Crystal & Symmetry & Theory & Result \\
\hline
In7P3As3Sb & Imm2 & PET-OMAD-S (machine-learned potential) & volume of the unit cell 778.6 Å³; number of formula units Z 2; volume per atom 27.81 Å³ \\
BeO & F-43m & r2SCAN & volume of the unit cell (Z = 4) 55.80 Å³ \\
NbVAu2 & P4/mmm & optB88-vdW & volume of the unit cell (Z = 1) 66.54 Å³; volume per atom 16.63 Å³ \\
La6AlSb2 & P-62m & r2SCAN+rVV10 & volume of the unit cell (9 atoms) 300.2 Å³; volume per atom 33.36 Å³ \\
TaWB & P3m1 & r2SCAN & volume of the unit cell 40.98 Å³; number of formula units Z 1 \\
MgScAlSiN4 & Pc & r2SCAN & volume of the unit cell (Z = 2) 182.1 Å³ \\
Ni3Pd3AgBi & Amm2 & r2SCAN+rVV10 & volume of the unit cell (16 atoms) 232.1 Å³; volume per atom 14.50 Å³ \\
ScPt2Sn & P63/mmc & PET-OMat-S (machine-learned potential) & volume of the unit cell 152.7 Å³; number of formula units Z 2 \\